First-principles data

Within harmonic phonons (r²SCAN, with PBEsol+U's Born charges), NaNi3O6 (space group C2/m, #12) is found to have a vibrational entropy at 298 K by r2SCAN of 150 J/(mol K), a harmonic heat capacity at 298 K by r2SCAN of 175 J/(mol K), a highest phonon at Γ without the LO shift by r2SCAN of 665 cm⁻¹, a most imaginary phonon (negative, or 0 if there is none) by r2SCAN of 0 cm⁻¹, a lowest optical phonon at Γ (negative if imaginary) by r2SCAN of 121 cm⁻¹ and a mean phonon frequency by r2SCAN of 421 cm⁻¹.

CaMg2Au (space group Cmcm, #63) was studied in r²SCAN, where its isochoric heat capacity (50 K) equals 33.2 J/(mol K), its isochoric heat capacity (100 K) equals 66.8 J/(mol K), its isochoric heat capacity (200 K) equals 89.2 J/(mol K), its isochoric heat capacity (298 K) equals 94.8 J/(mol K), its isochoric heat capacity (600 K) equals 98.4 J/(mol K) and its isochoric heat capacity (1000 K) equals 99.2 J/(mol K).

RhCu3 (space group Cmmm, #65) was studied in r²SCAN, where its energy above hull equals 31 meV/atom, its cohesive energy equals 4.25 eV/atom, its states at Fermi level equals 0.67 per eV per atom, its unenhanced Sommerfeld coefficient equals 6.32 mJ/(mol K²) and its density equals 10.01 g/cm³.

A15 V3Au (space group Pm-3n) was studied in PBEsol+DMFT, where its electronic heat capacity coefficient γ equals 38.200 mJ/(mol K²).

Sr2Ag5Al5 (space group Pmmm, #47) was studied in r²SCAN, harmonic, where its ratio of the lowest phonon gap's upper edge to its lower (1 if there is no gap) by r2SCAN equals 1.05, its zero-point energy by r2SCAN equals 27.8 meV per atom and its vibrational entropy at 298 K by r2SCAN equals 442 J/(mol K).

Mo2AlC MAX phase (space group P63/mmc) was studied in PBEsol+DMFT, where its electronic heat capacity coefficient γ equals 4.896 mJ/(mol K²).

Within r²SCAN+rVV10, LaMg5Sb4 (space group P-3m1, #164) is found to have an energy above hull of 2 meV/atom, a cohesive energy of 3.12 eV/atom, a states at Fermi level of 0.25 per eV per atom, an unenhanced Sommerfeld coefficient of 5.8 mJ/(mol K²), a density of 4.53 g/cm³ and a formation energy with spin-orbit coupling of -0.671 eV/atom.

Within r²SCAN+rVV10, La6Ir2AuTe3 (space group C2/m) is found to have an energy above hull of 38 meV/atom, a cohesive energy of 5.64 eV/atom, a states at Fermi level of 0.70 per eV per atom, an unenhanced Sommerfeld coefficient of 19.8 mJ/(mol K²), a density of 8.08 g/cm³ and a formation energy with spin-orbit coupling of -1.300 eV/atom.

Ga2Te5 (space group I4/m) was studied in GGA-PBEsol, where its lowest optical phonon at the zone centre (negative if imaginary) equals 61.18 cm⁻¹, its mean linear thermal expansion coefficient at 300 K equals 12.68 10⁻⁶/K, its thermal expansion coefficient across the c axis at 300 K equals 12.71 10⁻⁶/K, its thermal expansion coefficient along the c axis at 300 K equals 12.61 10⁻⁶/K, its mean Grüneisen parameter at 300 K equals 0.639 and its heat capacity at constant pressure at 300 K equals 170.66 J/(mol K).

LaIr5Si2 (space group Immm, #71) was studied in r²SCAN, where its energy above hull equals 52 meV/atom, its cohesive energy equals 6.84 eV/atom, its states at Fermi level equals 0.66 per eV per atom, its unenhanced Sommerfeld coefficient equals 12.48 mJ/(mol K²), its density equals 14.77 g/cm³ and its formation energy with spin-orbit coupling equals -0.720 eV/atom.

amorphous Ti48Al40Hf12 oxide was studied in r²SCAN+rVV10 (remark: a learned potential made the glass), where its vibrational entropy at 300 K equals 1.91 k_B per atom and its zero-point energy equals 80.1 meV/atom.

CaLaPdSi2 (space group C2/m, #12) was studied in r²SCAN, where its energy above hull equals 25 meV/atom, its cohesive energy equals 4.74 eV/atom, its states at Fermi level equals 0.47 per eV per atom, its unenhanced Sommerfeld coefficient equals 5.60 mJ/(mol K²) and its density equals 4.93 g/cm³.

Within r²SCAN, SrEuAg2As2 (space group P-3m1, #164) is found to have an energy above hull of 3 meV/atom, a cohesive energy of 3.49 eV/atom, a states at Fermi level of 0.06 per eV per atom, an unenhanced Sommerfeld coefficient of 0.78 mJ/(mol K²) and a density of 6.88 g/cm³.

Within r²SCAN, CeRu2CP (space group Cmcm, #63) is found to have an energy above hull of 0.0 meV/atom, a cohesive energy of 6.25 eV/atom, a states at Fermi level of 0.42 per eV per atom, an unenhanced Sommerfeld coefficient of 4.95 mJ/(mol K²) and a density of 8.47 g/cm³.

Within r²SCAN, harmonic, at constant volume, CdIn2SiAs4 (space group I-42m, #121) is found to have a harmonic heat capacity at 298 K by r2SCAN of 185.6 J/(mol K).

Ba2ZrF8 (space group Pnma, #62) was studied in r²SCAN, quasi-harmonic to first order, at constant pressure, with the electrons' part, if any, where its heat capacity at constant pressure at 300 K by r2SCAN equals 248 J/(mol K).

Within r²SCAN, Pd7Ga3 is found to have a volume change on forming from the elements of -9.57 %, a heat of formation of -580 kJ/mol, an energy above competing phases of 1.4 kJ/mol, a Young's modulus of 148 GPa, a bulk modulus of 166 GPa and a shear modulus of 55 GPa.

Within PBEsol, harmonic, at constant volume, Ac3Zn2Si4 (space group C2/m, #12) (element: Zn) is found to have a harmonic heat capacity at 298 K by PBEsol of 207.9 J/(mol K).

Cu3Sb with Bi on 1 of 6 Sb sites was studied in r²SCAN, where its volume change on forming from the elements equals -10.7 %, its heat of formation equals 0.120 eV/atom and its energy above competing phases equals 0.12 eV/atom.

Within r²SCAN, La4Ni (space group I4/m, #87) is found to have an energy above hull of 51 meV/atom, a cohesive energy of 4.16 eV/atom, a states at Fermi level of 0.98 per eV per atom, an unenhanced Sommerfeld coefficient of 11.55 mJ/(mol K²) and a density of 6.40 g/cm³.

ScMgRh4In2 (space group P4/mmm) was studied in r²SCAN, where its energy above hull equals 0.0 meV/atom, its cohesive energy equals 4.81 eV/atom, its states at Fermi level equals 0.22 per eV per atom, its unenhanced Sommerfeld coefficient equals 4.16 mJ/(mol K²) and its density equals 9.25 g/cm³.

Within r²SCAN, Sm3TlC (space group Pm-3m) (remark: 4f levels left out) is found to have a states at Fermi level of 0.18 per eV per atom, an unenhanced Sommerfeld coefficient of 2.15 mJ/(mol K²), a density of 8.66 g/cm³ and a states at Fermi level with spin-orbit coupling of 0.23 per eV per atom.

Mn3CuFe6Al6 (space group C2, #5) was studied in PBEsol+DMFT, where its electronic heat capacity coefficient γ equals 69.57 mJ/(mol K²).

Pt2GaSi (space group Pmmn, #59) was studied in r²SCAN, where its energy above hull equals 62 meV/atom, its cohesive energy equals 5.41 eV/atom, its states at Fermi level equals 0.32 per eV per atom, its unenhanced Sommerfeld coefficient equals 3.00 mJ/(mol K²), its density equals 12.41 g/cm³ and its formation energy with spin-orbit coupling equals -0.665 eV/atom.

LaFeGe3 (space group I4mm, #107) (-1.5% (001) biaxial strain) was studied in PBEsol+DMFT, where its electronic heat capacity coefficient γ equals 6.410 mJ/(mol K²).

Y5In2O (space group Pnma, #62) was studied in r²SCAN, where its energy above hull equals 89 meV/atom, its cohesive energy equals 4.62 eV/atom, its states at Fermi level equals 0.51 per eV per atom, its unenhanced Sommerfeld coefficient equals 9.52 mJ/(mol K²) and its density equals 5.62 g/cm³.

Within r²SCAN+rVV10, Ba4SbSe2 (space group I41/amd, #141) is found to have an energy above hull of 101 meV/atom, a cohesive energy of 4.19 eV/atom, a states at Fermi level of 0.37 per eV per atom, an unenhanced Sommerfeld coefficient of 6.09 mJ/(mol K²), a density of 4.80 g/cm³ and a formation energy with spin-orbit coupling of -1.750 eV/atom.

Ba2N (space group P-3m1) was studied in r²SCAN+rVV10, where its energy above hull equals 0.0 meV/atom, its cohesive energy equals 3.72 eV/atom, its states at Fermi level equals 0.60 per eV per atom, its unenhanced Sommerfeld coefficient equals 4.23 mJ/(mol K²) and its density equals 4.62 g/cm³.

Within r²SCAN, Zr4IrPd (space group P4/mcc) is found to have an energy above hull of 22 meV/atom, a cohesive energy of 6.27 eV/atom, a states at Fermi level of 1.04 per eV per atom, an unenhanced Sommerfeld coefficient of 14.76 mJ/(mol K²), a density of 9.08 g/cm³ and a formation energy with spin-orbit coupling of -0.607 eV/atom.

Within r²SCAN, CuPb2P3 (space group Imm2, #44) is found to have a lowest optical phonon at the zone centre (negative if imaginary) of 50.71 cm⁻¹, a mean linear thermal expansion coefficient at 300 K of 7.425 10⁻⁶/K, a mean Grüneisen parameter at 300 K of 0.883, a heat capacity at constant pressure at 300 K of 139.62 J/(mol K) and an entropy at 298.15 K of 212.70 J/(mol K).

Within PBEsol+DMFT, Co2Ni3 (space group Immm) (on the lattice of Rh2Ni3) is found to have an electronic heat capacity coefficient γ of 187.25 mJ/(mol K²).

Ba3WInP4 (space group C2/c, #15) was studied in PET-MAD, harmonic, at constant volume, on a structure that the potential relaxed and DFT didn't, where its harmonic heat capacity at 298 K by a learned potential equals 209.7 J/(mol K).